compound & theory & remark & electronic permittivity of the film along the normal \\
\hline
ScAlN2(010) (Pmc2_1) on NiSi(001) (Pnma) & r2SCAN+rVV10 & carriers leaked into the film; this method missed its lab check & 5.23 \\